crystal  symmetry  case  method  formation energy [eV/atom]
monoclinic intermetallic CaLa5Ir4  C2/m  -  DFT-r2SCAN  -0.7
tetragonal MgGa2SiN4  I-42m  -  DFT-HSE06  -0.9
tetragonal intermetallic Pt6AgAu  P4/mmm  2 + 2 superlattice  DFT-PBEsol  0.0
C4H15N9O12  P-1  -  r2SCAN+rVV10  -0.3